Calculated properties

Compound  Symmetry  Functional  Result
NaLiBa2Nb4O12  I4/mmm, no. 139  CHGNet 0.3.0 (machine-learned potential)  volume of the conventional unit cell 539.7 Å³; number of formula units Z 2
In3AlSb2As2  C2, no. 5  MACE-MPA-0+D3(BJ) (machine-learned potential)  cell volume V (16 atoms) 478.0 Å³
TaNb2Ga  P4/mmm, no. 123  PET-OMAD-S (machine-learned potential)  unit-cell volume 67.68 Å³; number of atoms in the cell 4
K2Au2SnS4  P-1, no. 2  revPBE  cell volume V 675.5 Å³; number of formula units Z 2; volume per atom 37.53 Å³
Cu2CoTeO6  I2_12_12_1, no. 24  r2SCAN+U+rVV10  unit-cell volume 871.2 Å³; number of atoms in the cell 80; volume per atom 10.89 Å³
LaNi  Cmcm, no. 63  B3LYP  unit cell volume 192.6 Å³; number of atoms in the cell 8; volume per atom 24.08 Å³
Hf2Zr6N  P-3m1  r2SCAN  unit cell volume 189.9 Å³; number of atoms in the cell 9
rutile-type OsO2  -  PBE  cell volume 64.72 Å³; number of formula units Z 2